[r2SCAN+rVV10] C₃₀H₂₆F₈N₄O₂ [P1̄, #2]: unit-cell volume (70 atoms) = 634.9 Å³, volume per atom = 9.070 Å³
[MACE-MPA-0 (machine-learned potential)] SrAl₂B₂S₇ [R32, #155]: unit-cell volume (hexagonal axes) = 967.7 Å³, number of formula units Z = 3, volume per atom = 26.88 Å³